DFT results

r2SCAN+rVV10 run on Cs₃BS₃ in P2₁/c, monoclinic finished: bulk modulus B_0 = 18 GPa
PBEsol run on TaNb3Ni2 in Amm2, -2.4% biaxial strain in the (100) plane finished: calculated E_g = 0.0 eV
r2SCAN run on Ba₂CuZnSb₂F₁₄ in C2/c, monoclinic finished: ΔE_hull = 67 meV atom⁻¹, E_coh per atom = 4.23 eV per atom, D_calc = 4.97 g/cm3, heat of formation with spin-orbit effects included = -2.884 eV per atom
HSE06 run on GaSiTe3 in P-31m finished: calculated E_g = 0.6 eV
r2SCAN run on Y₆Al₂SiS₁₄ in P3, trigonal finished: volume = 21 Å3/atom
r2SCAN+U run on Co3Se4O10Cl2 in C2/m finished: Se-site V_zz = -37.5 ×10²¹ V/m², Se-site field-gradient asymmetry parameter = 0.45, Cl-site V_zz = 1.27 ×10²¹ V/m², Cl-site field-gradient asymmetry parameter = 0.69, Cl quadrupolar coupling constant C_Q (absolute value) = 2.51 MHz, highest zero-field quadrupole resonance frequency of the Cl nuclei = 1.35 MHz
r2SCAN run on BaSr₂Ag in Pnma, orthorhombic finished: Sr quadrupolar coupling constant C_Q (absolute value) = 17.7 MHz, highest zero-field quadrupole resonance frequency of the Sr nuclei = 2.79 MHz, Ag-site V_zz = 5.80 ×10²¹ V/m², Ag-site field-gradient asymmetry parameter = 0.52
r2SCAN run on CsAlF4 in P-62m finished: r.m.s. amplitude of thermal vibration of Cs along the c-axis at T = 298 K = 0.107 Å, rms thermal displacement of Cs atoms normal to the c axis at 298 K = 0.154 Å, r.m.s. amplitude of thermal vibration of Al along the c-axis at T = 298 K = 0.075 Å, rms thermal displacement of Al atoms normal to the c axis at 298 K = 0.085 Å, r.m.s. amplitude of thermal vibration of F along the c-axis at T = 298 K = 0.120 Å, rms thermal displacement of F atoms normal to the c axis at 298 K = 0.116 Å
r2SCAN run on Sr3Pd7Ga2 in R-3m finished: occupation n_4d per Pd atom = 9.4, occupied Pd 4d band center relative to the Fermi level = -2.98 eV, occupation n_4s per Ga atom = 1.3, occupied Ga 4s band center relative to the Fermi level = -6.79 eV, occupation n_4p per Ga atom = 2.2, occupied Ga 4p band center relative to the Fermi level = -3.46 eV
r2SCAN run on Ba3Al2TiO4(BO3)2F2 in Amm2 finished: static k value = 20
r2SCAN+rVV10 run on Rb₂AuBr₅ in I4mm, tetragonal finished: d_NN(Au–Br) = 2.49 Å, d_NN(Rb–Br) = 3.55 Å
r2SCAN+U run on Ca₁₄CuCdO₁₆ in Pmmm, orthorhombic finished: largest site-resolved magnetic moment = 0.65 μ_B, saturation magnetization = 0.00 T, lowest energy among non-FM spin configurations, referenced to FM = -4 meV per magnetic atom
r2SCAN+rVV10 run on C₁₅H₁₅NO₃S in P1̄, triclinic finished: electron effective mass along a direction 19° from [100] = 3.0 mₑ, electron effective mass at 10° from [11̄0] = 10 mₑ, effective mass of electrons at an angle of 6° to the normal of the ab plane = 33 mₑ
r2SCAN run on CaV₂Ga₄ in I4/mmm, tetragonal (remark: metallic, and in good metals electrons carry most of the heat) finished: electronic thermal conductivity from the Wiedemann–Franz law at 300 K = 22 W/m-K, B/G ratio = 1.31, compressional wave velocity = 5.56 km/s, transverse speed of sound = 3.42 km/s, average sound velocity = 3.78 km/s, T_D = 439 K, amorphous limit of the lattice thermal conductivity = 1.1 W/m-K
r2SCAN shifted to the HSE06 gap run on CaPdO₃ in Cmcm, orthorhombic finished: refractive index along the a axis at 589 nm = 2.96, RI at 589 nm (along b) = 2.69, index of refraction along c at a wavelength of 589 nm = 2.99
r2SCAN run on (102)-oriented Mo₃Cr surface in P4/nmm, tetragonal finished: vacuum work function = 4.1 eV
r2SCAN run on Na₂CaF₄ in I4₁/amd, tetragonal finished: Ca quadrupolar coupling constant C_Q (absolute value) = 4.09 MHz, highest zero-field quadrupole resonance frequency of the Ca nuclei = 0.876 MHz, F-site V_zz = 1.16 ×10²¹ V/m², F-site field-gradient asymmetry parameter = 0.92
LDA run on VSnS2Se2 in P-3m1 finished: formation energy per atom = -0.6 eV per atom
r2SCAN+rVV10 run on tungsten ditelluride in P6̄m2, hexagonal finished: ΔE_hull = 40 meV atom⁻¹, E_coh per atom = 4.54 eV per atom, D_calc = 9.28 g/cm3, heat of formation with spin-orbit effects included = -0.044 eV per atom [experiment: WTe2 (Pmn21): density = 9.43 g/cm³, formation enthalpy = -38 kJ/mol (single crystal, 298.15 K, fluorine combustion calorimetry)]
r2SCAN+rVV10 run on BaCa5Te6 in C2/m, at 300 K finished: Λ_median of heat-carrying phonons = 51 nm, v_median of heat-carrying phonons = 1.9 km/s, median lifetime of heat-carrying phonons = 23 ps
r2SCAN+U run on Sr4Cu2WMoO12 in P4/m finished: Mo-site V_zz = -3.03 ×10²¹ V/m², Mo-site field-gradient asymmetry parameter = 0.14, Mo quadrupolar coupling constant C_Q (absolute value) = 1.61 MHz, highest zero-field quadrupole resonance frequency of the Mo nuclei = 0.482 MHz
r2SCAN run on TbRhSb in Pnma, orthorhombic finished: electronic density of states at the Fermi level N(E_F) = 0.47 per eV per atom
r2SCAN run on ordered Sr₀.₅Ca₁.₅Zn in P4mm, tetragonal (remark: without LO-TO splitting) finished: maximum zone-center phonon frequency (no LO-TO splitting) = 170 cm⁻¹
r2SCAN run on AlP₃ in R3̄m, rhombohedral finished: real part ε_1 of the complex permittivity for 633 nm light = 23, imaginary relative permittivity (2nk) at 633 nm = 16